AsP2Sr in P-1, no. 2, in the BaAsP2 lattice by evGW0@PBEsol => calculated direct gap Eg,dir 1.656 eV
GaO3V in P-1, no. 2, temperature: 300 by Boltzmann equation in the hybrid HSE06 (remark: without scattering by spins) => mean phonon thermal conductivity at room temperature from Boltzmann transport with the HSE06 hybrid functional 26.20 W/mK, HSE06 lattice thermal conductivity along the least conductive direction at room temperature 18.35 W/mK, maximum-to-minimum directional phonon thermal conductivity ratio at room temperature from HSE06 2.2
F2KNO(001) in Pnma, no. 62, O-terminated, with N, 2 F, K and O beneath by r2SCAN => outward displacement of the outermost O atoms relative to the slab centre -0.28 Å
La2MnS5Sc in Cmc21, no. 36 by r2SCAN => occupation n_3p per S atom 4.7, EF-referenced center of mass of the occupied S 3p partial DOS -4.62 eV
LiMgMoNiO4 in I-4m2, no. 119 by r2SCAN+U => maximum local magnetic moment 1.70 μ_B, saturation magnetization 0.00 T, energetic preference for ferromagnetism over the lowest-lying alternative ordering -100 meV per magnetic atom
Cu5NiZn in Cm, no. 8 by r2SCAN => density of states at the Fermi energy 0.37 per eV per atom
Li2O2Pd in Immm, no. 71, point defect Li_i by r2SCAN with HSE06 band edges (remark: further charges may be stable) => PL band width W(300 K) for hole capture by the 0 state 0.58 eV
HgSSe4Zn4 in R3m, no. 160, -1% equibiaxial strain in (10-10) by r2SCAN+SOC => calculated bandgap energy 0.63 eV